First-principles data

[rigid-ion Morse (force field)] X2-scandium oxyorthosilicate: volume of the unit cell = 772.5 Å³, number of formula units Z = 8
[r2SCAN+rVV10] MgTaSbO6 (P-31m): volume of the unit cell = 207.5 Å³, number of atoms in the cell = 18